DFT results

With r²SCAN, we obtain for a wolframite-type ScTaO4(010) slab an E_surf of 1.05 J m⁻².
With r²SCAN, we obtain for a Ba4Ti2Nb4O13(100) slab (Fmm2, no. 42) an E_surf of 0.47 J m⁻².
With r²SCAN, we obtain for a tetragonal LiInO2(101) slab an E_surf of 0.93 J m⁻².
Calculations on the (311) surface of Pd5Pt5In2 (C2/m) with r²SCAN yield an E_surf of 1.46 J m⁻².
With r2SCAN+rVV10, we obtain for an Al3Si10P3(010) slab (Pmm2, no. 25) an E_surf of 1.15 J m⁻².
With r²SCAN, we obtain for a Ba3CaRu2O9(0001) slab (P6_3/mmc, no. 194) (a half layer of Ca termination above 3 O) an E_surf of 1.07 J m⁻².
With GGA-PBEsol, we obtain for a La2NiAu2(010) slab (C2/m, no. 12) (4.0 Å thick layer) an E_surf of 1.10 J m⁻².
With r²SCAN, we obtain for an ordered HgTe0.75S0.25(331) slab (P-43m, no. 215) an E_surf of 0.20 J m⁻².
With r²SCAN, we obtain for a Mg6SeS5(10-1) slab (C2/m, no. 12) (Mg6SeS5 termination above Mg6SeS5) an E_surf of 0.47 J m⁻².
With r²SCAN, we obtain for a BaAgGa6(111) slab (P4/mmm, no. 123) an E_surf of 0.80 J m⁻².
With r2SCAN+rVV10, we obtain for a Ho2PoS2(013) slab (Immm, no. 71) (remark: may be polar) an E_surf of 1.03 J m⁻².
Calculations on the (110) surface of FePdSb6 (C2/m) (no spin) with r²SCAN yield an E_surf of 0.90 J m⁻².